Simulation summary

With r2SCAN+U, we obtain for MnPtCr2O8 (Cmmm, orthorhombic) a unit cell volume (24 atoms) of 235.2 Å³.

With DFT (PBEsol), we obtain for ordered Hf0.25Zr0.75O2 (C222, orthorhombic) a unit cell volume of 339.0 Å³, a number of atoms in the cell of 24 and a volume per atom of 14.12 Å³.

With PET-OMat-S (machine-learned potential), we obtain for In3Ga4AlAs8 (Pm) a unit cell volume (16 atoms) of 414.7 Å³ and a volume per atom of 25.92 Å³.

Calculations on IrCo8 (I4/mmm) with SevenNet-0 (machine-learned potential) yield a unit cell volume of 202.5 Å³ and a number of formula units Z of 2.

With r2SCAN meta-GGA, we obtain for ScGeSe3 (R-3) a unit cell volume (hexagonal axes, Z = 6) of 780.0 Å³ and a volume per atom of 26.00 Å³.

With r2SCAN meta-GGA, we obtain for Ru3O8 (Cmmm, orthorhombic) a unit cell volume (22 atoms) of 252.3 Å³.

Calculations on RbCsAu4P2 (I-4m2, tetragonal) with PET-OMat-S (machine-learned potential) yield a unit cell volume of 551.4 Å³, a number of formula units Z of 2 and a volume per atom of 34.46 Å³.

Calculations on Cs2TlFeF6 (Fm-3m, cubic) with MACE-MPA-0 (machine-learned potential) yield a unit cell volume (40 atoms) of 829.1 Å³ and a volume per atom of 20.73 Å³.

With HSE06 hybrid DFT, we obtain for Zn2Pb2BiAsSb2 (P1, triclinic) a unit cell volume of 256.8 Å³ and a number of formula units Z of 1.

With r2SCAN meta-GGA, we obtain for Li9Cr3N8 (Pmm2) a unit cell volume of 195.0 Å³ and a number of atoms in the cell of 20.

With r2SCAN meta-GGA, we obtain for CrMnAs (P4/nmm) a unit cell volume of 106.1 Å³ and a number of formula units Z of 2.

With r2SCAN meta-GGA, we obtain for Ni2Pt (Pm, monoclinic) a unit cell volume of 147.8 Å³ and a number of formula units Z of 4.

With RPBE, we obtain for CuPb4Se4S4 (R3m, rhombohedral) a unit cell volume (hexagonal axes, Z = 3) of 1171 Å³.

Calculations on In2PN (P-4m2, tetragonal) with revTPSS yield a unit cell volume of 81.83 Å³ and a number of atoms in the cell of 4.

With r2SCAN+D3(BJ), we obtain for Sc3ZnGa2 (P4/mmm) a unit cell volume of 109.0 Å³ and a number of atoms in the cell of 6.

With SevenNet-0 (machine-learned potential), we obtain for Lu2Zn17 (R-3m, rhombohedral) a unit cell volume (hexagonal axes) of 908.9 Å³, a number of atoms in the cell of 57 and a volume per atom of 15.95 Å³.

With r2SCAN meta-GGA, we obtain for TiMo7 (Cmmm, orthorhombic) a unit cell volume (Z = 2) of 249.4 Å³.

With DFT (PBEsol), we obtain for NbPd (P4/nmm) a unit cell volume (Z = 2) of 64.69 Å³ and a volume per atom of 16.17 Å³.

Calculations on Sc2CuGe2 (C2/m) with r2SCAN meta-GGA yield a unit cell volume of 347.8 Å³ and a number of atoms in the cell of 20.

Calculations on AgPtCu (P3m1, trigonal) with PET-OMat-S (machine-learned potential) yield a unit cell volume (3 atoms) of 45.11 Å³.

Calculations on fluorite-type PtGa2 with DFT (PBE) yield a unit cell volume of 217.0 Å³ and a number of formula units Z of 4.

Calculations on Ta3O4N (C2/m, monoclinic) with r2SCAN meta-GGA yield a unit cell volume of 390.1 Å³, a number of atoms in the cell of 32 and a volume per atom of 12.19 Å³.

Calculations on LaOBiS2 (P4/nmm) with PBE+D3(BJ) yield a unit cell volume of 224.6 Å³, a number of atoms in the cell of 10 and a volume per atom of 22.46 Å³.

Calculations on TaNbW5Mo (R3m, rhombohedral) with r2SCAN meta-GGA yield a unit cell volume (hexagonal axes) of 392.6 Å³ and a number of atoms in the cell of 24.

With r2SCAN+rVV10, we obtain for WTe3O12 (P-1, triclinic) a unit cell volume of 185.0 Å³ and a number of atoms in the cell of 16.

With MACE-MPA-0 (machine-learned potential), we obtain for PbSrHfNbO6 (F-43m, cubic) a unit cell volume of 565.0 Å³ and a number of formula units Z of 4.

Calculations on Li5SbTe (I41md, tetragonal) with r2SCAN+rVV10 yield a unit cell volume of 553.6 Å³ and a number of atoms in the cell of 28.

With MACE-MPA-0 (machine-learned potential), we obtain for Hg4SnSe5 (R-3m) a unit cell volume (hexagonal axes) of 753.9 Å³ and a number of atoms in the cell of 30.

With rev-vdW-DF2, we obtain for HfMoS2 (R3m, rhombohedral) a unit cell volume (hexagonal axes, 12 atoms) of 229.7 Å³ and a volume per atom of 19.14 Å³.

With PET-OMat-S+D3(BJ) (machine-learned potential), we obtain for InPS4 (I-4, tetragonal) a unit cell volume of 283.0 Å³ and a number of formula units Z of 2.

With r2SCAN meta-GGA, we obtain for Hf3TiO8 (I-42m) a unit cell volume of 261.4 Å³ and a number of formula units Z of 2.

Calculations on LaIn3 (Pm-3m, cubic) with PET-OMAD-S (machine-learned potential) yield a unit cell volume (Z = 1) of 103.9 Å³ and a volume per atom of 25.98 Å³.